With r²SCAN, we obtain for PtSn in which palladium replaces 5 of 10 platinum atoms a (V$_{compound}$ − V$_{elements}$)/V$_{elements}$ of -5.22 %, a formation enthalpy of -0.623 eV/atom and a signed distance to the convex hull of competing phases (negative if stable) of -0.00030 eV/atom. Calculations on the compound Au$_{4}$Al with r²SCAN yield a (V$_{compound}$ − V$_{elements}$)/V$_{elements}$ of -1.32 %, a formation enthalpy of -102.45 kJ/mol and a signed distance to the convex hull of competing phases (negative if stable) of -6.25 kJ/mol. Calculations on AuGa with r²SCAN yield a (V$_{compound}$ − V$_{elements}$)/V$_{elements}$ of -3.50 %, a formation enthalpy of -42.14 kJ/mol and a signed distance to the convex hull of competing phases (negative if stable) of -7.26 kJ/mol. With r²SCAN, we obtain for CuAl in which platinum replaces 4 of 10 copper atoms a (V$_{compound}$ − V$_{elements}$)/V$_{elements}$ of 0.0400 %, a formation enthalpy of -0.617 eV/atom and a signed distance to the convex hull of competing phases (negative if stable) of 0.050 eV/atom. With r²SCAN, we obtain for CoSb3 with Pd on 2 of 8 Co sites a (V$_{compound}$ − V$_{elements}$)/V$_{elements}$ of -9.51 %, a formation enthalpy of -0.163 eV/atom and a signed distance to the convex hull of competing phases (negative if stable) of 0.016 eV/atom. With r²SCAN, we obtain for the compound PtSn a (V$_{compound}$ − V$_{elements}$)/V$_{elements}$ of -5.33 %, a formation enthalpy of -129.2 kJ/mol, a signed distance to the convex hull of competing phases (negative if stable) of -24 kJ/mol, a Young modulus of 133 GPa, an inverse volume compressibility of 145 GPa and a shear modulus of elasticity of 49 GPa. Calculations on NiBi$_{2}$ in which platinum replaces 2 of 8 nickel atoms with r²SCAN yield a (V$_{compound}$ − V$_{elements}$)/V$_{elements}$ of -13.45 %, a formation enthalpy of -0.0307 eV/atom and a signed distance to the convex hull of competing phases (negative if stable) of 0.0383 eV/atom. Calculations on Pd5Al3 with Au on 10 of 20 Pd sites with r²SCAN yield a (V$_{compound}$ − V$_{elements}$)/V$_{elements}$ of -5.04 %, a formation enthalpy of -0.607 eV/atom and a signed distance to the convex hull of competing phases (negative if stable) of 0.042 eV/atom. With r²SCAN, we obtain for AgIn2 with Cu on 2 of 8 Ag sites a (V$_{compound}$ − V$_{elements}$)/V$_{elements}$ of -4.89 %, a formation enthalpy of -0.0360 eV/atom and a signed distance to the convex hull of competing phases (negative if stable) of 0.0013 eV/atom. With r²SCAN, we obtain for the compound Pd$_{8}$Al$_{21}$ a (V$_{compound}$ − V$_{elements}$)/V$_{elements}$ of -0.810 %, a formation enthalpy of -1569 kJ/mol and a signed distance to the convex hull of competing phases (negative if stable) of -5.5 kJ/mol. With r²SCAN, we obtain for Cu$_{10}$Sn$_{3}$ in which indium replaces 3 of 6 tin atoms a (V$_{compound}$ − V$_{elements}$)/V$_{elements}$ of -8.24 %, a formation enthalpy of -0.0131 eV/atom and a signed distance to the convex hull of competing phases (negative if stable) of 0.0136 eV/atom. With r²SCAN, we obtain for Ag$_{9}$In$_{4}$ with 7/36 substitution of Ag atoms by Au and 5/16 substitution of In atoms by Zn a (V$_{compound}$ − V$_{elements}$)/V$_{elements}$ of -4.11 %, a formation enthalpy of -0.0888 eV/atom and a signed distance to the convex hull of competing phases (negative if stable) of 0.031 eV/atom. With r²SCAN, we obtain for Cu$_{5}$Sn$_{4}$ in which platinum replaces 6 of 15 copper atoms a (V$_{compound}$ − V$_{elements}$)/V$_{elements}$ of -7.20 %, a formation enthalpy of -0.328 eV/atom and a signed distance to the convex hull of competing phases (negative if stable) of 0.021 eV/atom. Calculations on PtGa$_{2}$ in which antimony replaces 6 of 14 gallium atoms with r²SCAN (remark: it fails the test of stability) yield a (V$_{compound}$ − V$_{elements}$)/V$_{elements}$ of -6.90 %, a formation enthalpy of -0.4800 eV/atom and a signed distance to the convex hull of competing phases (negative if stable) of 0.1073 eV/atom. With r²SCAN, we obtain for Ag$_{9}$In$_{4}$ with 14/36 substitution of Ag atoms by Zn and 3/16 substitution of In atoms by Sn (remark: it fails the test of stability) a (V$_{compound}$ − V$_{elements}$)/V$_{elements}$ of -2.24 %, a formation enthalpy of 0.0238 eV/atom and a signed distance to the convex hull of competing phases (negative if stable) of 0.064 eV/atom. With r²SCAN, we obtain for the compound Pt$_{2}$Ga$_{3}$ a (V$_{compound}$ − V$_{elements}$)/V$_{elements}$ of -7.18 %, a formation enthalpy of -310.0 kJ/mol and a signed distance to the convex hull of competing phases (negative if stable) of 2.75 kJ/mol.